Simulation summary

Task: estimate the DFT-r2SCAN result for ScPt2Zn3 (space group No. 191).
Answer: absolute value of the nuclear quadrupole coupling constant of zinc 25.6 MHz and position of the highest-frequency peak in the zinc NQR spectrum 7.31 MHz